Within MACE-MPA-0 (machine-learned potential), orthorhombic Ga1 In2 P1 Sb2 (space group Imm2) is found to have a volume of the unit cell of 366.0 Å³ and a number of atoms in the cell of 12. monoclinic Co1 Cu1 Fe1 N4 Ni1 Sr2 (space group P2) was studied in DFT-r2SCAN, where its volume of the unit cell (Z = 2) equals 276.2 Å³. Within WC, tetragonal Ag1 Li1 Sb2 Sn1 (space group P4̄m2) is found to have a volume of the unit cell (5 atoms) of 135.2 Å³. Within HSE06+D3, orthorhombic C1 S2 (space group Pnma) is found to have a volume of the unit cell (12 atoms) of 357.2 Å³. tetragonal Ge2 Pt2 Th1 (space group P4/nmm) was studied in PET-OMat-S (machine-learned potential), where its volume of the unit cell equals 193.8 Å³ and its number of formula units Z equals 2. Within DFT-PBEsol, tetragonal Pb1 Sn1 Te2 (space group P4/mmm) is found to have a volume of the unit cell of 128.8 Å³ and a number of atoms in the cell of 4. Within GFN1-xTB (tight binding), Ti2VC3 (space group Immm) is found to have a volume of the unit cell of 110.6 Å³, a number of formula units Z of 2 and a volume per atom of 9.216 Å³. CrPSe3 (space group Pnma) was studied in r2SCAN+rVV10, where its volume of the unit cell (20 atoms) equals 447.0 Å³. tetragonal Ge1 O8 Zr3 (space group I4̄2m) was studied in rigid-ion Morse (force field), where its volume of the unit cell (Z = 2) equals 265.9 Å³. Within DFT-PBEsol, In2NSb (space group Pmc21) is found to have a volume of the unit cell of 187.8 Å³ and a number of formula units Z of 2. orthorhombic S3 Sc4 Sn1 (space group Cmmm) was studied in DFT-HSE06, where its volume of the unit cell equals 310.5 Å³, its number of atoms in the cell equals 16 and its volume per atom equals 19.41 Å³. Within MACE-MPA-0 (machine-learned potential), trigonal Al2 Lu1 O9 Y3 (space group P31m) is found to have a volume of the unit cell (Z = 1) of 193.3 Å³. monoclinic O6 Ru1 Sr2 Ta1 (space group P2₁/c) was studied in DFT-r2SCAN, where its volume of the unit cell (Z = 2) equals 252.0 Å³. Within r2SCAN+U, NbV2O6 (space group P21) is found to have a volume of the unit cell of 384.8 Å³, a number of atoms in the cell of 36 and a volume per atom of 10.69 Å³. tetragonal N1 Sc2 Y1 Zn1 (space group P4/mmm) was studied in PBEsol+U+D3(BJ), where its volume of the unit cell (5 atoms) equals 86.95 Å³. Within DFT-r2SCAN, Li4Co3Ti3Nb2O16 (space group Cm) is found to have a volume of the unit cell (56 atoms) of 587.4 Å³. Within MACE-MPA-0 (machine-learned potential), Co3InN (space group Pm-3m) is found to have a volume of the unit cell (Z = 1) of 56.50 Å³. monoclinic Ni6 Rh3 Ta1 V2 (space group C2/m) was studied in DFT-PBEsol, where its volume of the unit cell (Z = 2) equals 288.8 Å³ and its volume per atom equals 12.03 Å³. Within rev-vdW-DF2, HfTaGe2 (space group P4/mmm) is found to have a volume of the unit cell (Z = 1) of 76.16 Å³. Within PET-MAD-S 1.6 (machine-learned potential), monoclinic Nb1 P4 Ta3 (space group C2) is found to have a volume of the unit cell of 252.4 Å³, a number of formula units Z of 2 and a volume per atom of 15.78 Å³. Within DFT-r2SCAN, Li2CuVSe4 (space group P-42m) is found to have a volume of the unit cell of 210.7 Å³ and a number of atoms in the cell of 8. RDP (RbH₂PO₄) (space group I4̄2d) was studied in HSE06+D3, where its volume of the unit cell equals 404.2 Å³ and its number of formula units Z equals 4. cubic Bi1 Lu1 (space group Pm3̄m) was studied in DFT (LDA), where its volume of the unit cell (Z = 1) equals 51.70 Å³ and its volume per atom equals 25.85 Å³. Within r2SCAN+U, Tl2NiCrF6 (space group I4/mmm) is found to have a volume of the unit cell of 286.2 Å³, a number of atoms in the cell of 20 and a volume per atom of 14.31 Å³. tetragonal B2 Ga1 In1 N4 (space group I4̄2m) was studied in MACE-MPA-0 (machine-learned potential), where its volume of the unit cell equals 149.3 Å³ and its number of formula units Z equals 2. Within SevenNet-l3i5 (machine-learned potential), rock salt NbC (space group Fm3̄m) is found to have a volume of the unit cell (Z = 4) of 91.46 Å³ and a volume per atom of 11.43 Å³. TaNbMoMn (space group F-43m) was studied in SevenNet-0 (machine-learned potential), where its volume of the unit cell (16 atoms) equals 251.6 Å³. monoclinic Cs5 I6 Tl1 (space group C2/m) was studied in r2SCAN+rVV10, where its volume of the unit cell equals 1290 Å³, its number of formula units Z equals 2 and its volume per atom equals 53.76 Å³. trigonal Mg3 Pb3 S2 Se4 (space group P3̄m1) was studied in DFT-r2SCAN, where its volume of the unit cell (12 atoms) equals 287.5 Å³. Within DFT-r2SCAN, Pb2SnHgTe4 (space group Cmmm) is found to have a volume of the unit cell (Z = 2) of 523.1 Å³ and a volume per atom of 32.69 Å³. Within DFT (LDA), monoclinic F6 K1 Na3 Rb2 (space group C2) is found to have a volume of the unit cell (Z = 2) of 381.2 Å³. Within DFT-PBEsol, Al4B3P3As4 (space group R3m) is found to have a volume of the unit cell (hexagonal axes) of 749.5 Å³, a number of atoms in the cell of 42 and a volume per atom of 17.84 Å³.